First-principles data

r²SCAN predicts that O4 Sr2 Tc1 (I4/mmm, tetragonal) has a lattice vibrational entropy at 50 K of 11.2 J/(mol K), a lattice vibrational entropy at 100 K of 45.5 J/(mol K), a lattice vibrational entropy at 200 K of 112.7 J/(mol K), a lattice vibrational entropy at 298 K of 165.9 J/(mol K), a lattice vibrational entropy at 600 K of 274.4 J/(mol K) and a lattice vibrational entropy at 1000 K of 360.5 J/(mol K). r2SCAN+rVV10 predicts that Ba4 Bi1 O1 Sb1 (I4mm, tetragonal) has a lattice vibrational entropy at 50 K of 71.4 J/(mol K), a lattice vibrational entropy at 100 K of 158.2 J/(mol K), a lattice vibrational entropy at 200 K of 265.3 J/(mol K), a lattice vibrational entropy at 298 K of 332.5 J/(mol K), a lattice vibrational entropy at 600 K of 452.9 J/(mol K) and a lattice vibrational entropy at 1000 K of 541.1 J/(mol K). r²SCAN gives YNi2Zn3 (P6/mmm) a hull distance of 0.0 meV/atom, a cohesive energy Ec of 3.38 eV/atom, a density of states at the Fermi level of 0.56 per eV per atom, a bare linear specific-heat coefficient γb of 7.92 mJ/(mol K²) and a ρ_calc of 7.41 g cm⁻³. PET-MAD, harmonic, at constant volume, on a structure that the potential relaxed and DFT didn't predicts that Ag5 Al1 S4 (I4̄, tetragonal) has a lattice specific heat Cv at 298 K (harmonic phonons, ML potential) of 231 J/(mol K). r²SCAN predicts that NiSn with 5 of 10 Ni atoms replaced by Cu and 5 of 10 Sn atoms by Sb has a volumetric change from elements to compound of -11.65 %, a formation energy (E_form) of -0.1649 eV/atom and an energy relative to competing phases of -0.0107 eV/atom. first-order quasi-harmonic phonons in HSE06 (with r2SCAN's k-mesh correction) gives indium monoxide (InO) (I4/mmm, tetragonal) an orientationally averaged CLTE at T = 300 K calculated with HSE06 of 6.9 ppm/K, a mean αL (HSE06, 300–1000 K) of 8.1 ppm/K, a mode-averaged Gruneisen parameter ⟨γ⟩ from HSE06 at T = 300 K of 1.04, a HSE06 thermal pressure coefficient at 300 K of 1.97 MPa/K, a Reuss bound on the bulk modulus at 300 K calculated with the HSE06 hybrid functional of 94.3 GPa and a specific heat at constant pressure at 300 K calculated with HSE06 of 42.0 J/(mol K). r²SCAN predicts that Ni2 Sc1 Th2 (P4/mbm, tetragonal) has a hull distance of 0.0 meV/atom, a cohesive energy Ec of 5.40 eV/atom, a density of states at the Fermi level of 0.80 per eV per atom, a bare linear specific-heat coefficient γb of 9.45 mJ/(mol K²), a ρ_calc of 9.69 g cm⁻³ and a formation enthalpy with spin-orbit coupling of -0.390 eV/atom. r²SCAN predicts that Ca6Cu2Ga (Immm) has a hull distance of 49 meV/atom, a cohesive energy Ec of 2.72 eV/atom, a density of states at the Fermi level of 0.66 per eV per atom, a bare linear specific-heat coefficient γb of 14.13 mJ/(mol K²) and a ρ_calc of 2.80 g cm⁻³. r²SCAN predicts that B1 Nb1 V1 (I4/mmm, tetragonal) has a hull distance of 36 meV/atom, a cohesive energy Ec of 6.39 eV/atom, a density of states at the Fermi level of 0.44 per eV per atom, a bare linear specific-heat coefficient γb of 3.12 mJ/(mol K²) and a ρ_calc of 7.11 g cm⁻³. r2SCAN+DMFT at 600 K with a fixed double counting predicts that Co3 P4 Y2 (P4̄m2, tetragonal) has a magnetic-ion share of the DMFT DOS at the gap edge where that share is smaller (0 if gapless or if a wide band sets the gap) of 0.00 % and an electronic heat capacity coefficient by DMFT of 26.01 mJ/(mol K²). r²SCAN predicts that Ca1 O6 Ra2 Re1 (Fm3̄m, cubic) has a hull distance of 0.0 meV/atom, a cohesive energy Ec of 5.68 eV/atom, a density of states at the Fermi level of 0.34 per eV per atom, a bare linear specific-heat coefficient γb of 8.1 mJ/(mol K²), a ρ_calc of 8.46 g cm⁻³ and a formation enthalpy with spin-orbit coupling of -2.717 eV/atom. r²SCAN predicts that Ag6 Pt1 (R3̄m, rhombohedral) has a hull distance of 49 meV/atom, a cohesive energy Ec of 3.25 eV/atom, a density of states at the Fermi level of 0.25 per eV per atom, a bare linear specific-heat coefficient γb of 4.06 mJ/(mol K²), a ρ_calc of 11.74 g cm⁻³ and a formation enthalpy with spin-orbit coupling of 0.031 eV/atom. r²SCAN predicts that chalcopyrite BeGeAs₂ has a Cv(50 K) of 19.2 J/(mol K), a Cv(100 K) of 45.2 J/(mol K), a Cv(200 K) of 73.2 J/(mol K), a Cv(298 K) of 84.8 J/(mol K), a Cv(600 K) of 95.6 J/(mol K) and a Cv(1000 K) of 98.0 J/(mol K). r2SCAN+rVV10 gives ordered YTe₀.₂₅Se₀.₇₅ (Pm3̄m, cubic) a hull distance of 80 meV/atom, a cohesive energy Ec of 5.36 eV/atom, a density of states at the Fermi level of 0.52 per eV per atom, a bare linear specific-heat coefficient γb of 2.46 mJ/(mol K²), a ρ_calc of 5.96 g cm⁻³ and a formation enthalpy with spin-orbit coupling of -1.862 eV/atom. PET-OMAD-S (machine-learned potential) gives Al3 As1 B1 P3 (Pmm2, orthorhombic) a frequency of the lowest Γ-point optical mode (negative values denote imaginary frequencies) of 79.86 cm-1, a mean coefficient of linear thermal expansion at T = 300 K of 3.599 ppm/K, a Grüneisen γ(300 K) of 0.544, a molar heat capacity at constant pressure and 300 K of 162.40 J/(mol K) and a standard entropy at 298.15 K of 168.80 J/(mol K). r2SCAN+U gives Ag1 F6 Ga1 Ni1 (P3̄1c, trigonal) a Cv(50 K) of 45.0 J/(mol K), a Cv(100 K) of 95.4 J/(mol K), a Cv(200 K) of 161.1 J/(mol K), a Cv(298 K) of 189.9 J/(mol K), a Cv(600 K) of 215.1 J/(mol K) and a Cv(1000 K) of 220.5 J/(mol K). PET-MAD, harmonic, on a structure that the potential relaxed and DFT didn't gives Ca2 O3 Zr1 (Pm, monoclinic) a MLIP ratio of the top to the bottom of the first phonon gap (1 if gapless) of 1, a vibrational zero-point energy calculated with a machine learning force field of 54.1 meV/atom and a vibrational entropy at 298 K from a machine-learning potential of 128.4 J/(mol K). r2SCAN, harmonic, at constant volume gives Nb2 Os1 Tc1 (Fm3̄m, cubic) a harmonic heat capacity at 298 K by r2SCAN of 94.4 J/(mol K). r²SCAN predicts that CaTa2Al4 (I4/mmm) has a hull distance of 69 meV/atom, a cohesive energy Ec of 4.90 eV/atom, a density of states at the Fermi level of 0.55 per eV per atom, a bare linear specific-heat coefficient γb of 9.03 mJ/(mol K²), a ρ_calc of 6.47 g cm⁻³ and a formation enthalpy with spin-orbit coupling of -0.276 eV/atom. r²SCAN predicts that Hf3 Ir2 Mn1 (P4/mmm, tetragonal) has a cohesive energy Ec of 6.81 eV/atom, a density of states at the Fermi level of 0.40 per eV per atom, a bare linear specific-heat coefficient γb of 5.64 mJ/(mol K²), a ρ_calc of 16.07 g cm⁻³ and a formation enthalpy with spin-orbit coupling of -0.719 eV/atom. r²SCAN gives Ag1 Al3 Ge2 Sc3 (P6̄2m, hexagonal) a hull distance of 9 meV/atom, a cohesive energy Ec of 4.33 eV/atom, a density of states at the Fermi level of 0.48 per eV per atom, a bare linear specific-heat coefficient γb of 10.26 mJ/(mol K²) and a ρ_calc of 4.82 g cm⁻³. r²SCAN gives h-HfRuP a lattice vibrational entropy at 50 K of 9.0 J/(mol K), a lattice vibrational entropy at 100 K of 30.0 J/(mol K), a lattice vibrational entropy at 200 K of 66.0 J/(mol K), a lattice vibrational entropy at 298 K of 91.8 J/(mol K), a lattice vibrational entropy at 600 K of 141.6 J/(mol K) and a lattice vibrational entropy at 1000 K of 179.1 J/(mol K). r²SCAN predicts that Ag1 Hf2 Ti1 (P4/mmm, tetragonal) has a hull distance of 62 meV/atom, a cohesive energy Ec of 5.09 eV/atom, a density of states at the Fermi level of 0.79 per eV per atom, a bare linear specific-heat coefficient γb of 7.48 mJ/(mol K²), a ρ_calc of 10.9 g cm⁻³ and a formation enthalpy with spin-orbit coupling of -0.017 eV/atom. r²SCAN predicts that Ga1 Mg3 Sr4 (P4/mmm, tetragonal) has a hull distance of 56 meV/atom, a cohesive energy Ec of 2.03 eV/atom, a density of states at the Fermi level of 0.75 per eV per atom, a bare linear specific-heat coefficient γb of 14.16 mJ/(mol K²) and a ρ_calc of 2.95 g cm⁻³. r²SCAN predicts that LN-type zinc metastannate (ZnSnO3) has a Cv(50 K) of 14.5 J/(mol K), a Cv(100 K) of 40.5 J/(mol K), a Cv(200 K) of 77.5 J/(mol K), a Cv(298 K) of 96.5 J/(mol K), a Cv(600 K) of 116.0 J/(mol K) and a Cv(1000 K) of 121.5 J/(mol K). r²SCAN predicts that Cu1 O1 Se1 Y1 (P4/nmm, tetragonal) has a Cv(50 K) of 30.8 J/(mol K), a Cv(100 K) of 57.6 J/(mol K), a Cv(200 K) of 80.0 J/(mol K), a Cv(298 K) of 89.2 J/(mol K), a Cv(600 K) of 96.8 J/(mol K) and a Cv(1000 K) of 98.8 J/(mol K). r²SCAN predicts that Co1 Te1 Y4 (Pnma, orthorhombic) has a hull distance of 46 meV/atom, a cohesive energy Ec of 4.45 eV/atom, a density of states at the Fermi level of 0.49 per eV per atom, a bare linear specific-heat coefficient γb of 6.96 mJ/(mol K²), a ρ_calc of 5.71 g cm⁻³ and a formation enthalpy with spin-orbit coupling of -0.536 eV/atom. r2SCAN+rVV10 predicts that amorphous ZrSiHfOx (Zr:Si:Hf = 69:26:5) (remark: a learned potential made the glass) has a vibrational entropy at 300 K of 2.12 k_B per atom and a zero-point energy of 77.4 meV/atom. r²SCAN gives ordered Ta₀.₅Nb₁.₅CAs (P3m1, trigonal) a hull distance of 24 meV/atom, a cohesive energy Ec of 6.76 eV/atom, a density of states at the Fermi level of 0.33 per eV per atom, a bare linear specific-heat coefficient γb of 3.08 mJ/(mol K²), a ρ_calc of 9.18 g cm⁻³ and a formation enthalpy with spin-orbit coupling of -0.733 eV/atom. PBEsol+DMFT gives B20 manganese monosilicide (MnSi) an electronic specific heat coefficient Cel/T of 11.062 mJ/(mol K²). Experiment gives it a Sommerfeld coefficient of 38 mJ/(mol K²) (early sample of moderate quality, heat capacity). PBEsol+DMFT predicts that Hf1 Mo1 Zn4 (F4̄3m, cubic) has an electronic specific heat coefficient Cel/T of 6.390 mJ/(mol K²). r²SCAN gives Au5 Mn3 (P4/mmm, tetragonal) a hull distance of 2 meV/atom, a cohesive energy Ec of 3.66 eV/atom, a density of states at the Fermi level of 0.33 per eV per atom, a bare linear specific-heat coefficient γb of 6.24 mJ/(mol K²), a ρ_calc of 14.31 g cm⁻³ and a formation enthalpy with spin-orbit coupling of -0.329 eV/atom.